Computed values

r2SCAN+U predicts that Cr2MoSiO6 (P1) (remark: without LO-TO splitting) has a top optical phonon of 763 cm⁻¹.

rSCAN predicts that CsCl-type CoSi (Pm-3m) (-1.6% uniaxial strain along [001]) has a net moment of 0.45 μB per atom.

r2SCAN predicts that RbRuF$_{6}$ (R-3m) (remark: has imaginary modes) has a most imaginary phonon frequency of -40 cm-1, a highest phonon frequency of 707 cm-1 and a highest longitudinal phonon frequency at gamma of 701 cm-1.

r2SCAN+rVV10 predicts that BaCaTe2 (Pmmn) has a calculated band gap of 1.83 eV.